Simulation summary

PET-OMat-S (machine-learned potential) predicts that Cs₂LaScCd₂S₆ (space group Amm2) (2/2 SL) has an isotropic shear modulus μ (Hill approximation) of 13.65 GPa, a polycrystalline Young's modulus (Hill) of 34.40 GPa, a Voigt-Reuss-Hill Poisson ratio ν_VRH of 0.260, a speed of sound (longitudinal, polycrystalline) of 3.236 km/s, a shear sound speed (polycrystalline) of 1.843 km/s and a Debye temperature from elastic constants of 196.6 K.
the study of a defect in DD-RSH-CAM (with r2SCAN+rVV10's lattice and size correction) predicts that the F vacancy in Na₃CdOF₃ (space group P4/mmm) has a donor level below the CBM (DD-RSH-CAM) of 1.20 eV and a DD-RSH-CAM energy separation between the deepest fluorine vacancy level and the closer band edge of 1.20 eV.
DFT (r2SCAN) predicts that LaCoRhGa₂ (space group P2₁/m) has a g(E_F) of 0.58 per eV per atom.
r2SCAN+rVV10 with HSE06 band edges gives Im3̄m Ra (111) on top of P6₃mc InN (0001)A (remark: this method failed a lab check: a barrier's change between two metals on one substrate) a Schottky barrier height for electrons of -0.94 eV and a Schottky barrier height for holes of 1.63 eV.
r2SCAN+rVV10 predicts that TlThCl₅ (space group Immm) has a mean Bader charge on thallium atoms of 0.81 e, a mean Bader charge on thorium atoms of 2.62 e and a mean Bader charge on chlorine atoms of -0.69 e.
r2SCAN+rVV10 with HSE06 band edges gives Fm3̄m Ac (111) on top of R3̄m NaLuS₂ (0001), coincidence cell 2 (remark: this method failed a lab check: a barrier's change between two metals on one substrate) a Schottky barrier height for electrons of 0.294 eV and a Schottky barrier height for holes of 2.95 eV.
r2SCAN+D3(BJ)-ATM+SOC gives Hf3Zr2C4N (space group R-3m) a density of states within about 0.4 eV of the Fermi energy of 0.152 states/eV per atom.
r2SCAN+D3(BJ) gives SiCl2F3I (space group Cmce) (at 1 GPa) a calculated VBM–CBM gap of 2.49 eV.
hybrid DFT (HSE06) gives LiSrAlF₆ (space group P3̄1c) a high-frequency dielectric constant ε_∞ of 1.93, a RI of 1.39, a birefringence of 0.007, a sub-bandgap reflectance of 0.027 and an α_e of 6.45 Å³ per formula unit. When LiSrAlF6 (P-31c) is measured, the refractive index is 1.41 (single crystal, Ce-doped laser host).
hybrid DFT (HSE06) predicts that TiPdNiAl (space group F4̄3m) (remark: doubtful: it includes the strain energy of another functional's geometry) has a heat of formation of -0.73 eV per atom.
DFT (r2SCAN) gives Li2Tm3Ge3 (space group Cmcm) an elastic constant C11 of 149 GPa, an elastic constant C12 of 46.3 GPa, an elastic constant C13 of 30.1 GPa, an elastic constant C22 of 73.4 GPa, an elastic constant C23 of 42.4 GPa and an elastic constant C33 of 171 GPa.
DFT (r2SCAN) gives Y₂ZrInN (space group P4/mmm) an interband ε_2 at 0.5 eV of 14, an interband ε_2 at 0.75 eV of 15, an interband ε_2 at 1 eV of 12, an interband ε_2 at 1.25 eV of 16, an interband ε_2 at 1.5 eV of 19 and an interband ε_2 at 2 eV of 21.